1. Ba₂IrAuC in P4/mmm, tetragonal: r2SCAN ρλ product along the least favorable axis 36.3 ×10⁻¹⁶ Ω m²
2. TlCuMnS3 in P21/m: r2SCAN ρλ product along the least favorable axis 139 ×10⁻¹⁶ Ω m², charge-current spin polarization Pj 70 %